Computed values

Formula & Space group & Theory & Bulk modulus B [GPa] & expt. \\
\hline
Li3Pd & Fm-3m, no. 225 & DFT (r2SCAN) & 38 & - \\
LaAlGe2 & P-3m1 & SevenNet-0 (machine-learned potential) & 61 & - \\
Sc2InY3N6 & P-3m1, no. 164 & DFT (PBEsol) & 184 & - \\
ZrTi2GaN & P4/mmm & DFT (r2SCAN) & 161 & - \\
C18H18Eu2N2O22 & P-1, no. 2 & r2SCAN+rVV10 & 26 & - \\
Gd2TiO5 & P21/c & DFT (r2SCAN) & 113 & - \\
Pd3Au8 & C2/m, no. 12 & SevenNet-0 (machine-learned potential) & 143 & - \\
(H3O)2ZrF6 & C2/c, no. 15 & r2SCAN+rVV10 & 38 & - \\
Ca2MgS3 & P-3m1, no. 164 & DFT (r2SCAN) & 66 & - \\
CaPd6Sn4 & P-6m2 & r2SCAN+rVV10 & 124 & - \\
Rb2AuBr & P4/mmm, no. 123 & BEEF-vdW & 12 & - \\
Cu3Ir & P63/mmc & PET-OMAD-S (machine-learned potential) & 213 & - \\
Nb6ReAu & Pm-3, no. 200 & DFT (r2SCAN) & 213 & - \\
Hf2Ni3CuGa2 & P3m1 & DFT (r2SCAN) & 166 & - \\
Y2AuZn3Al4 & P-4m2, no. 115 & DFT (r2SCAN) & 91 & - \\
Fe3TiO6 & P1, no. 1 & r2SCAN+U & 201 & - \\
Zr(PO4)F & C2/c, no. 15 & DFT (r2SCAN) & 57 & - \\
Rh3Zn2Sb & P-3m1, no. 164 & DFT (r2SCAN) & 187 & - \\
Zr6Bi2As & P-62m, no. 189 & DFT (r2SCAN) & 112 & - \\
SrCaOTe & P4/nmm, no. 129 & DFT (r2SCAN) & 51 & - \\
ordered Zr0.5Ti1.5InN & P3m1, no. 156 & DFT (r2SCAN) & 148 & - \\
Ti2RuZn & P4/mmm, no. 123 & DFT (r2SCAN) & 168 & - \\
Ag2BiO3 & Pnn2, no. 34 & DFT (r2SCAN) & 109 & - \\
Ba2HfO4 & I4/mmm, no. 139 & DFT (r2SCAN) & 120 & - \\
CdZn2O3 & Imm2, no. 44 & DFT (r2SCAN) & 134 & - \\
CrVO3 & R3c, no. 161 & r2SCAN+U+rVV10 & 233 & - \\
CoNi5 & P4/mmm & DFT (r2SCAN) & 223 & - \\
spodumene (LiAlSi2O6) & - & DFT (r2SCAN) & 147 & bulk modulus 144 GPa (spodumene HT-C2/c) \\
ordered AlP0.125As0.375Sb0.5 & C2, no. 5 & MACE-MPA-0 (machine-learned potential) & 63 & - \\
MgAlCrO4 & Imma & r2SCAN+U & 193 & - \\
ordered Ga0.25Al0.25In0.5As0.5P0.25Sb0.25 & Pm, no. 6 & PET-OMat-S (machine-learned potential) & 53 & - \\
catangasite (Ca3Ga3TaSi2O14) & - & optB88-vdW & 108 & - \\